First-principles data

Formula & Symmetry & Functional & Result \\
\hline
rhombohedral K$_{2}$TiTeO$_{6}$ & R3 & DFT-r2SCAN & V/N 15 Å3/atom \\
monoclinic C$_{9}$H$_{25}$IN$_{3}$NaO & C2/m & r2SCAN+rVV10 & ΔE$_{hull}$ 106 meV/atom; atomisation energy per atom 3.96 eV atom⁻¹; mass per unit volume 1.54 g cm⁻³; energy of formation including the spin-orbit interaction -0.272 eV atom⁻¹ \\